A self-trapped electron in Y3Ga5O12 in Ia-3d was studied in DFT-r2SCAN (remark: no self-trapped carrier was found), where its self-trapping energy E_ST equals 0.00 eV. A self-trapped hole polaron in tetragonal Ag2GaAlSe4 in I-4 was studied in r2SCAN+rVV10 (remark: no self-trapped carrier was found), where its self-trapping energy E_ST equals 0.00 eV. Within DFT-r2SCAN, a self-trapped hole polaron in orthorhombic ordered Ga0.5Al0.5N in Pmc21 (remark: no self-trapped carrier was found) is found to have a self-trapping energy E_ST of 0.00 eV. An excess electron self-trapped as a small polaron in monoclinic ordered ZnTe0.5S0.5 in Cm was studied in DFT-r2SCAN (remark: no self-trapped carrier was found), where its self-trapping energy E_ST equals 0.00 eV.